First-principles data

[r2SCAN] Ba₄O₁₂Os₃Zr (space group R-3m, #166): unit cell volume (hexagonal axes, Z = 3) = 854.4 Å³
[r2SCAN+rVV10] Au₄MnS₄ (space group I-42m, #121): unit cell volume (Z = 2) = 376.2 Å³, volume per atom = 20.90 Å³
[AM05] F₄K₂Ni (space group I4/mmm, #139) (remark: not the ground state): unit cell volume (14 atoms) = 214.2 Å³
[HSE06+D3] O₁₃PdTe₆ (space group R-3, #148): unit cell volume (hexagonal axes, Z = 6) = 1712 Å³, volume per atom = 14.27 Å³
[PBEsol] Li₆W (space group Fm-3m, #225) (remark: doubtful: a missing or small moment may come from starting with too little spin, or none): unit cell volume (Z = 4) = 510.8 Å³
[SCAN] ordered Sn₀.₂₅Si₀.₂₅Ge₀.₅ (space group R3m, #160): unit cell volume (hexagonal axes) = 298.7 Å³, number of atoms in the cell = 12
[PBEsol] CdS₂Zn (space group P-4m2, #115): unit cell volume = 87.23 Å³, number of formula units Z = 1, volume per atom = 21.81 Å³
[r2SCAN] LiSiC (space group P-3m1): unit cell volume (Z = 2) = 75.18 Å³